Formula, Space group, Theory, Result
hexagonal Sc₃Mg₃PdPt₂, #189, r²SCAN, imaginary part of the interband dielectric function at 3 eV 8.4; imaginary part of the interband dielectric function at 5 eV 6.3
Pd3CuAu, C2/c, r²SCAN, imaginary part of the interband dielectric function at 3 eV 11; imaginary part of the interband dielectric function at 5 eV 5.2
orthorhombic Zr₃CuO, #63, r²SCAN, imaginary part of the interband dielectric function at 0.5 eV 50; imaginary part of the interband dielectric function at 0.75 eV 28; imaginary part of the interband dielectric function at 1 eV 24; imaginary part of the interband dielectric function at 1.25 eV 28; imaginary part of the interband dielectric function at 1.5 eV 27; imaginary part of the interband dielectric function at 2 eV 22
trigonal Pt₆AgZn₁₀, #162, r²SCAN, imaginary part of the interband dielectric function at 3 eV 8.5; imaginary part of the interband dielectric function at 5 eV 6.4
hexagonal HfNbCAs, #186, r²SCAN, imaginary part of the interband dielectric function at 3 eV 14; imaginary part of the interband dielectric function at 5 eV 11
trigonal dihafnium nitride (Hf₂N), #164, r²SCAN, imaginary part of the interband dielectric function at 0.5 eV 11; imaginary part of the interband dielectric function at 0.75 eV 17; imaginary part of the interband dielectric function at 1 eV 21; imaginary part of the interband dielectric function at 1.25 eV 19; imaginary part of the interband dielectric function at 1.5 eV 13; imaginary part of the interband dielectric function at 2 eV 13
tetragonal CrFeRh₄Ga₂, #123, r²SCAN, imaginary part of the interband dielectric function at 3 eV 20; imaginary part of the interband dielectric function at 5 eV 7.9
tetragonal Ti₂CrGe₂, #127, r²SCAN, imaginary part of the interband dielectric function at 0.5 eV 31; imaginary part of the interband dielectric function at 0.75 eV 30; imaginary part of the interband dielectric function at 1 eV 27; imaginary part of the interband dielectric function at 1.25 eV 28; imaginary part of the interband dielectric function at 1.5 eV 22; imaginary part of the interband dielectric function at 2 eV 24
AuSb2As, Pmm2, r²SCAN, imaginary part of the interband dielectric function at 3 eV 10; imaginary part of the interband dielectric function at 5 eV 4.0
cubic TiAuZn₂, #216, r²SCAN, imaginary part of the interband dielectric function at 3 eV 10; imaginary part of the interband dielectric function at 5 eV 15
orthorhombic Pd₂MnSi, #63, r²SCAN, imaginary part of the interband dielectric function at 3 eV 11; imaginary part of the interband dielectric function at 5 eV 8.2
LuPdGa2, Cmcm, r²SCAN, imaginary part of the interband dielectric function at 0.5 eV 39; imaginary part of the interband dielectric function at 0.75 eV 26; imaginary part of the interband dielectric function at 1 eV 26; imaginary part of the interband dielectric function at 1.25 eV 30; imaginary part of the interband dielectric function at 1.5 eV 25; imaginary part of the interband dielectric function at 2 eV 18
monoclinic Ba₄Ir₃O₁₀, #14, r²SCAN, imaginary part of the interband dielectric function at 0.5 eV 5.2; imaginary part of the interband dielectric function at 0.75 eV 3.7; imaginary part of the interband dielectric function at 1 eV 12; imaginary part of the interband dielectric function at 1.25 eV 6.9; imaginary part of the interband dielectric function at 1.5 eV 6.2; imaginary part of the interband dielectric function at 2 eV 0.41
hexagonal ZrTi₅, #189, r²SCAN, imaginary part of the interband dielectric function at 0.5 eV 48; imaginary part of the interband dielectric function at 0.75 eV 47; imaginary part of the interband dielectric function at 1 eV 46; imaginary part of the interband dielectric function at 1.25 eV 40; imaginary part of the interband dielectric function at 1.5 eV 35; imaginary part of the interband dielectric function at 2 eV 30
cubic SrTl, #221, r²SCAN, imaginary part of the interband dielectric function at 0.5 eV 46; imaginary part of the interband dielectric function at 0.75 eV 25; imaginary part of the interband dielectric function at 1 eV 21; imaginary part of the interband dielectric function at 1.25 eV 18; imaginary part of the interband dielectric function at 1.5 eV 14; imaginary part of the interband dielectric function at 2 eV 5.3
hexagonal IrCuGa, #187, r²SCAN, imaginary part of the interband dielectric function at 3 eV 8.0; imaginary part of the interband dielectric function at 5 eV 8.7
tetragonal Li₂TiIr₂ZnGa₂, #115, r²SCAN, imaginary part of the interband dielectric function at 3 eV 19; imaginary part of the interband dielectric function at 5 eV 7.5
Mn2Ni2IrPtAl2, P-4m2, r²SCAN, imaginary part of the interband dielectric function at 0.5 eV 50; imaginary part of the interband dielectric function at 0.75 eV 22; imaginary part of the interband dielectric function at 1 eV 12; imaginary part of the interband dielectric function at 1.25 eV 8.6; imaginary part of the interband dielectric function at 1.5 eV 11; imaginary part of the interband dielectric function at 2 eV 15
tetragonal AgAuGa₄, #123, r²SCAN, imaginary part of the interband dielectric function at 3 eV 8.5; imaginary part of the interband dielectric function at 5 eV 3.3
YRu2SiC, Cmcm, r²SCAN, imaginary part of the interband dielectric function at 3 eV 16; imaginary part of the interband dielectric function at 5 eV 8.9
Sr3Ca3Pd4, Amm2, r²SCAN, imaginary part of the interband dielectric function at 0.5 eV 60; imaginary part of the interband dielectric function at 0.75 eV 33; imaginary part of the interband dielectric function at 1 eV 33; imaginary part of the interband dielectric function at 1.25 eV 35; imaginary part of the interband dielectric function at 1.5 eV 21; imaginary part of the interband dielectric function at 2 eV 11
orthorhombic Nb₅Ga, #65, r²SCAN, imaginary part of the interband dielectric function at 0.5 eV 115; imaginary part of the interband dielectric function at 0.75 eV 66; imaginary part of the interband dielectric function at 1 eV 48; imaginary part of the interband dielectric function at 1.25 eV 38; imaginary part of the interband dielectric function at 1.5 eV 36; imaginary part of the interband dielectric function at 2 eV 27
Tl3AuO6, P-1, r²SCAN, imaginary part of the interband dielectric function at 0.5 eV 1.7; imaginary part of the interband dielectric function at 0.75 eV 0.76; imaginary part of the interband dielectric function at 1 eV 0.79; imaginary part of the interband dielectric function at 1.25 eV 1.0; imaginary part of the interband dielectric function at 1.5 eV 1.7; imaginary part of the interband dielectric function at 2 eV 3.2
orthorhombic Ru₅Rh₃, #25, r²SCAN, imaginary part of the interband dielectric function at 0.5 eV 164; imaginary part of the interband dielectric function at 0.75 eV 98; imaginary part of the interband dielectric function at 1 eV 69; imaginary part of the interband dielectric function at 1.25 eV 56; imaginary part of the interband dielectric function at 1.5 eV 50; imaginary part of the interband dielectric function at 2 eV 49
rhombohedral Bi₃S₄, #166, r2SCAN+rVV10, imaginary part of the interband dielectric function at 3 eV 21; imaginary part of the interband dielectric function at 5 eV 5.6
tetragonal Pt₅ZnGe, #123, r²SCAN, imaginary part of the interband dielectric function at 3 eV 13; imaginary part of the interband dielectric function at 5 eV 6.1
YNi6Zn6, Immm, r²SCAN, imaginary part of the interband dielectric function at 3 eV 12; imaginary part of the interband dielectric function at 5 eV 5.7
tetragonal Y₂Pt₄ZnSn₃, #115, r²SCAN, imaginary part of the interband dielectric function at 3 eV 11; imaginary part of the interband dielectric function at 5 eV 6.8
tetragonal Sc₂MgPt₄Al, #123, r²SCAN, imaginary part of the interband dielectric function at 3 eV 7.3; imaginary part of the interband dielectric function at 5 eV 9.6
Mg4Ag3Zn, R-3m, r²SCAN, imaginary part of the interband dielectric function at 0.5 eV 37; imaginary part of the interband dielectric function at 0.75 eV 23; imaginary part of the interband dielectric function at 1 eV 17; imaginary part of the interband dielectric function at 1.25 eV 17; imaginary part of the interband dielectric function at 1.5 eV 29; imaginary part of the interband dielectric function at 2 eV 20
tetragonal TiMn₅Al₄, #123, r²SCAN, imaginary part of the interband dielectric function at 3 eV 14; imaginary part of the interband dielectric function at 5 eV 7.2
tetragonal Sr₂Y₂Sn₂S, #139, r²SCAN, imaginary part of the interband dielectric function at 3 eV 8.6; imaginary part of the interband dielectric function at 5 eV 5.2